Simulation summary

BiCuP2Se6 [R-3] / r²SCAN+rVV10 / isochoric heat capacity C_V at T = 50 K 98 J/(mol K) / isochoric heat capacity C_V at T = 100 K 163 J/(mol K) / isochoric heat capacity C_V at T = 200 K 212 J/(mol K) / isochoric heat capacity C_V at T = 298 K 230 J/(mol K) / isochoric heat capacity C_V at T = 600 K 244 J/(mol K) / isochoric heat capacity C_V at T = 1000 K 247 J/(mol K)
cobalt palladium platinum oxide CoPdPt2O6 [Cmmm, #65] / r²SCAN+U / isochoric heat capacity C_V at T = 50 K 25 J/(mol K) / isochoric heat capacity C_V at T = 100 K 70 J/(mol K) / isochoric heat capacity C_V at T = 200 K 138 J/(mol K) / isochoric heat capacity C_V at T = 298 K 180 J/(mol K) / isochoric heat capacity C_V at T = 600 K 227 J/(mol K) / isochoric heat capacity C_V at T = 1000 K 241 J/(mol K)
scandium cobalt silicide Sc2Co3Si [P63/mmc, #194] / r2SCAN meta-GGA / isochoric heat capacity C_V at T = 50 K 21.6 J/(mol K) / isochoric heat capacity C_V at T = 100 K 75.0 J/(mol K) / isochoric heat capacity C_V at T = 200 K 122.4 J/(mol K) / isochoric heat capacity C_V at T = 298 K 136.2 J/(mol K) / isochoric heat capacity C_V at T = 600 K 146.4 J/(mol K) / isochoric heat capacity C_V at T = 1000 K 148.2 J/(mol K)
MgFeGeO4 [Imma] / r²SCAN+U / isochoric heat capacity C_V at T = 50 K 9.8 J/(mol K) / isochoric heat capacity C_V at T = 100 K 42.0 J/(mol K) / isochoric heat capacity C_V at T = 200 K 98.7 J/(mol K) / isochoric heat capacity C_V at T = 298 K 129.5 J/(mol K) / isochoric heat capacity C_V at T = 600 K 160.3 J/(mol K) / isochoric heat capacity C_V at T = 1000 K 169.4 J/(mol K)
Ba-Al compound Ba3Al5 [P63/mmc, #194] / r2SCAN meta-GGA / isochoric heat capacity C_V at T = 50 K 75.2 J/(mol K) / isochoric heat capacity C_V at T = 100 K 135.2 J/(mol K) / isochoric heat capacity C_V at T = 200 K 177.6 J/(mol K) / isochoric heat capacity C_V at T = 298 K 188.8 J/(mol K) / isochoric heat capacity C_V at T = 600 K 196.8 J/(mol K) / isochoric heat capacity C_V at T = 1000 K 198.4 J/(mol K)
Cu2ZnSiSe2S2 [Fmm2, #42] / r2SCAN meta-GGA / isochoric heat capacity C_V at T = 50 K 54.4 J/(mol K) / isochoric heat capacity C_V at T = 100 K 111.2 J/(mol K) / isochoric heat capacity C_V at T = 200 K 162.4 J/(mol K) / isochoric heat capacity C_V at T = 298 K 180.8 J/(mol K) / isochoric heat capacity C_V at T = 600 K 194.4 J/(mol K) / isochoric heat capacity C_V at T = 1000 K 197.6 J/(mol K)
yttrium magnesium zirconium oxide Y2MgZrO6 [P21/c, #14] / r2SCAN meta-GGA / isochoric heat capacity C_V at T = 50 K 25 J/(mol K) / isochoric heat capacity C_V at T = 100 K 75 J/(mol K) / isochoric heat capacity C_V at T = 200 K 156 J/(mol K) / isochoric heat capacity C_V at T = 298 K 196 J/(mol K) / isochoric heat capacity C_V at T = 600 K 233 J/(mol K) / isochoric heat capacity C_V at T = 1000 K 243 J/(mol K)
CuCr3O8 [C2/m] / r²SCAN+U / isochoric heat capacity C_V at T = 50 K 30 J/(mol K) / isochoric heat capacity C_V at T = 100 K 89 J/(mol K) / isochoric heat capacity C_V at T = 200 K 172 J/(mol K) / isochoric heat capacity C_V at T = 298 K 217 J/(mol K) / isochoric heat capacity C_V at T = 600 K 271 J/(mol K) / isochoric heat capacity C_V at T = 1000 K 288 J/(mol K)
SmPS4 [I41/acd] / r2SCAN meta-GGA / isochoric heat capacity C_V at T = 50 K 35.4 J/(mol K) / isochoric heat capacity C_V at T = 100 K 74.4 J/(mol K) / isochoric heat capacity C_V at T = 200 K 112.2 J/(mol K) / isochoric heat capacity C_V at T = 298 K 128.4 J/(mol K) / isochoric heat capacity C_V at T = 600 K 143.4 J/(mol K) / isochoric heat capacity C_V at T = 1000 K 147.6 J/(mol K)
TaW3 [Cmcm] / r2SCAN meta-GGA / isochoric heat capacity C_V at T = 50 K 23.6 J/(mol K) / isochoric heat capacity C_V at T = 100 K 64.4 J/(mol K) / isochoric heat capacity C_V at T = 200 K 88.8 J/(mol K) / isochoric heat capacity C_V at T = 298 K 94.4 J/(mol K) / isochoric heat capacity C_V at T = 600 K 98.4 J/(mol K) / isochoric heat capacity C_V at T = 1000 K 99.2 J/(mol K)
C2H2N8O3Pb [C2/c, #15] / r²SCAN+rVV10 / isochoric heat capacity C_V at T = 50 K 51 J/(mol K) / isochoric heat capacity C_V at T = 100 K 98 J/(mol K) / isochoric heat capacity C_V at T = 200 K 157 J/(mol K) / isochoric heat capacity C_V at T = 298 K 205 J/(mol K) / isochoric heat capacity C_V at T = 600 K 298 J/(mol K) / isochoric heat capacity C_V at T = 1000 K 347 J/(mol K)
Sr3Fe3TaSi2O14 [P321, #150] / r²SCAN+U / isochoric heat capacity C_V at T = 50 K 87 J/(mol K) / isochoric heat capacity C_V at T = 100 K 198 J/(mol K) / isochoric heat capacity C_V at T = 200 K 338 J/(mol K) / isochoric heat capacity C_V at T = 298 K 421 J/(mol K) / isochoric heat capacity C_V at T = 600 K 522 J/(mol K) / isochoric heat capacity C_V at T = 1000 K 552 J/(mol K)
NdBi2O4Cl [P4/mmm, #123] / r2SCAN meta-GGA / isochoric heat capacity C_V at T = 50 K 48.8 J/(mol K) / isochoric heat capacity C_V at T = 100 K 95.2 J/(mol K) / isochoric heat capacity C_V at T = 200 K 148.0 J/(mol K) / isochoric heat capacity C_V at T = 298 K 171.2 J/(mol K) / isochoric heat capacity C_V at T = 600 K 191.2 J/(mol K) / isochoric heat capacity C_V at T = 1000 K 196.8 J/(mol K)
nickel telluride NiTe2 [Pa-3, #205] / r2SCAN meta-GGA / isochoric heat capacity C_V at T = 50 K 31.2 J/(mol K) / isochoric heat capacity C_V at T = 100 K 57.6 J/(mol K) / isochoric heat capacity C_V at T = 200 K 69.9 J/(mol K) / isochoric heat capacity C_V at T = 298 K 72.6 J/(mol K) / isochoric heat capacity C_V at T = 600 K 74.4 J/(mol K) / isochoric heat capacity C_V at T = 1000 K 74.7 J/(mol K); vs lab value: NiTe2 (P-3m1): heat capacity = 76.08 J/(mol K) (301.47 K)
BeGeAsP [I212121, #24] / r2SCAN meta-GGA / isochoric heat capacity C_V at T = 50 K 14.4 J/(mol K) / isochoric heat capacity C_V at T = 100 K 38.0 J/(mol K) / isochoric heat capacity C_V at T = 200 K 68.0 J/(mol K) / isochoric heat capacity C_V at T = 298 K 82.0 J/(mol K) / isochoric heat capacity C_V at T = 600 K 94.4 J/(mol K) / isochoric heat capacity C_V at T = 1000 K 98.0 J/(mol K)
Cu2ZnSiTe2S2 [Fmm2, #42] / r2SCAN meta-GGA / isochoric heat capacity C_V at T = 50 K 64.0 J/(mol K) / isochoric heat capacity C_V at T = 100 K 120.8 J/(mol K) / isochoric heat capacity C_V at T = 200 K 168.0 J/(mol K) / isochoric heat capacity C_V at T = 298 K 184.0 J/(mol K) / isochoric heat capacity C_V at T = 600 K 195.2 J/(mol K) / isochoric heat capacity C_V at T = 1000 K 197.6 J/(mol K)
MgCl2·2H2O [C2/m] / r²SCAN+rVV10 / isochoric heat capacity C_V at T = 50 K 29.7 J/(mol K) / isochoric heat capacity C_V at T = 100 K 72.0 J/(mol K) / isochoric heat capacity C_V at T = 200 K 120.6 J/(mol K) / isochoric heat capacity C_V at T = 298 K 144.0 J/(mol K) / isochoric heat capacity C_V at T = 600 K 171.0 J/(mol K) / isochoric heat capacity C_V at T = 1000 K 187.2 J/(mol K); vs lab value: heat capacity = 159.1 J/(mol K) for MgCl2(H2O)2 (298 K)
copper mercury oxide Cu2HgO4 [I41/amd, #141] / r2SCAN meta-GGA / isochoric heat capacity C_V at T = 50 K 33.6 J/(mol K) / isochoric heat capacity C_V at T = 100 K 62.3 J/(mol K) / isochoric heat capacity C_V at T = 200 K 107.1 J/(mol K) / isochoric heat capacity C_V at T = 298 K 133.7 J/(mol K) / isochoric heat capacity C_V at T = 600 K 162.4 J/(mol K) / isochoric heat capacity C_V at T = 1000 K 170.1 J/(mol K)
Ca2ZnMoO6 [P21/c] / r2SCAN meta-GGA / isochoric heat capacity C_V at T = 50 K 27 J/(mol K) / isochoric heat capacity C_V at T = 100 K 84 J/(mol K) / isochoric heat capacity C_V at T = 200 K 160 J/(mol K) / isochoric heat capacity C_V at T = 298 K 197 J/(mol K) / isochoric heat capacity C_V at T = 600 K 233 J/(mol K) / isochoric heat capacity C_V at T = 1000 K 243 J/(mol K)
barium strontium iridium oxide Ba2SrIrO6 [C2/m, #12] / r2SCAN meta-GGA / isochoric heat capacity C_V at T = 50 K 61 J/(mol K) / isochoric heat capacity C_V at T = 100 K 115 J/(mol K) / isochoric heat capacity C_V at T = 200 K 176 J/(mol K) / isochoric heat capacity C_V at T = 298 K 206 J/(mol K) / isochoric heat capacity C_V at T = 600 K 236 J/(mol K) / isochoric heat capacity C_V at T = 1000 K 244 J/(mol K)
chalcopyrite AgAlSe2 / r2SCAN meta-GGA / isochoric heat capacity C_V at T = 50 K 38.0 J/(mol K) / isochoric heat capacity C_V at T = 100 K 63.6 J/(mol K) / isochoric heat capacity C_V at T = 200 K 85.2 J/(mol K) / isochoric heat capacity C_V at T = 298 K 92.4 J/(mol K) / isochoric heat capacity C_V at T = 600 K 97.6 J/(mol K) / isochoric heat capacity C_V at T = 1000 K 99.2 J/(mol K)
barium magnesium germanide Ba3MgGe2 [Ibam, #72] / r2SCAN meta-GGA / isochoric heat capacity C_V at T = 50 K 79.8 J/(mol K) / isochoric heat capacity C_V at T = 100 K 121.8 J/(mol K) / isochoric heat capacity C_V at T = 200 K 141.6 J/(mol K) / isochoric heat capacity C_V at T = 298 K 145.8 J/(mol K) / isochoric heat capacity C_V at T = 600 K 148.8 J/(mol K) / isochoric heat capacity C_V at T = 1000 K 149.4 J/(mol K)
cobalt iron chromium oxide CoFeCrO4 [Imma, #74] / r²SCAN+U / isochoric heat capacity C_V at T = 50 K 10.5 J/(mol K) / isochoric heat capacity C_V at T = 100 K 42.0 J/(mol K) / isochoric heat capacity C_V at T = 200 K 100.1 J/(mol K) / isochoric heat capacity C_V at T = 298 K 130.9 J/(mol K) / isochoric heat capacity C_V at T = 600 K 161.7 J/(mol K) / isochoric heat capacity C_V at T = 1000 K 169.4 J/(mol K)
Ca7H12Cl2 [P-6, #174] / r2SCAN meta-GGA / isochoric heat capacity C_V at T = 50 K 46 J/(mol K) / isochoric heat capacity C_V at T = 100 K 136 J/(mol K) / isochoric heat capacity C_V at T = 200 K 220 J/(mol K) / isochoric heat capacity C_V at T = 298 K 292 J/(mol K) / isochoric heat capacity C_V at T = 600 K 426 J/(mol K) / isochoric heat capacity C_V at T = 1000 K 483 J/(mol K)
Ca3ZnGe5O14 [P321, #150] / r2SCAN meta-GGA / isochoric heat capacity C_V at T = 50 K 71 J/(mol K) / isochoric heat capacity C_V at T = 100 K 191 J/(mol K) / isochoric heat capacity C_V at T = 200 K 343 J/(mol K) / isochoric heat capacity C_V at T = 298 K 428 J/(mol K) / isochoric heat capacity C_V at T = 600 K 524 J/(mol K) / isochoric heat capacity C_V at T = 1000 K 554 J/(mol K)
rhombohedral GdCr3(BO3)4 / r²SCAN+U / isochoric heat capacity C_V at T = 50 K 30 J/(mol K) / isochoric heat capacity C_V at T = 100 K 100 J/(mol K) / isochoric heat capacity C_V at T = 200 K 224 J/(mol K) / isochoric heat capacity C_V at T = 298 K 304 J/(mol K) / isochoric heat capacity C_V at T = 600 K 418 J/(mol K) / isochoric heat capacity C_V at T = 1000 K 464 J/(mol K)
K2Co(CO3)2·4H2O [P21/c, #14] / r²SCAN+U+rVV10 / isochoric heat capacity C_V at T = 50 K 64 J/(mol K) / isochoric heat capacity C_V at T = 100 K 150 J/(mol K) / isochoric heat capacity C_V at T = 200 K 239 J/(mol K) / isochoric heat capacity C_V at T = 298 K 299 J/(mol K) / isochoric heat capacity C_V at T = 600 K 409 J/(mol K) / isochoric heat capacity C_V at T = 1000 K 478 J/(mol K)
PdB2S4O16 [P-1, #2] / r²SCAN+rVV10 / isochoric heat capacity C_V at T = 50 K 60 J/(mol K) / isochoric heat capacity C_V at T = 100 K 129 J/(mol K) / isochoric heat capacity C_V at T = 200 K 242 J/(mol K) / isochoric heat capacity C_V at T = 298 K 329 J/(mol K) / isochoric heat capacity C_V at T = 600 K 472 J/(mol K) / isochoric heat capacity C_V at T = 1000 K 529 J/(mol K)
scandium palladium silicide Sc5Pd4Si6 [Immm, #71] / r2SCAN meta-GGA / isochoric heat capacity C_V at T = 50 K 63 J/(mol K) / isochoric heat capacity C_V at T = 100 K 180 J/(mol K) / isochoric heat capacity C_V at T = 200 K 294 J/(mol K) / isochoric heat capacity C_V at T = 298 K 333 J/(mol K) / isochoric heat capacity C_V at T = 600 K 363 J/(mol K) / isochoric heat capacity C_V at T = 1000 K 370 J/(mol K)
Na4Ga3Si3O12Cl [P-43n, #218] / r2SCAN meta-GGA / isochoric heat capacity C_V at T = 50 K 76 J/(mol K) / isochoric heat capacity C_V at T = 100 K 191 J/(mol K) / isochoric heat capacity C_V at T = 200 K 331 J/(mol K) / isochoric heat capacity C_V at T = 298 K 412 J/(mol K) / isochoric heat capacity C_V at T = 600 K 513 J/(mol K) / isochoric heat capacity C_V at T = 1000 K 550 J/(mol K)
strontium copper oxide SrCu3O4 [Cmmm, #65] / r2SCAN meta-GGA / isochoric heat capacity C_V at T = 50 K 32.8 J/(mol K) / isochoric heat capacity C_V at T = 100 K 81.6 J/(mol K) / isochoric heat capacity C_V at T = 200 K 137.6 J/(mol K) / isochoric heat capacity C_V at T = 298 K 164.8 J/(mol K) / isochoric heat capacity C_V at T = 600 K 188.8 J/(mol K) / isochoric heat capacity C_V at T = 1000 K 196.0 J/(mol K)
L12 ScIn3 / r2SCAN meta-GGA / isochoric heat capacity C_V at T = 50 K 47.6 J/(mol K) / isochoric heat capacity C_V at T = 100 K 79.6 J/(mol K) / isochoric heat capacity C_V at T = 200 K 94.0 J/(mol K) / isochoric heat capacity C_V at T = 298 K 97.2 J/(mol K) / isochoric heat capacity C_V at T = 600 K 99.2 J/(mol K) / isochoric heat capacity C_V at T = 1000 K 99.6 J/(mol K)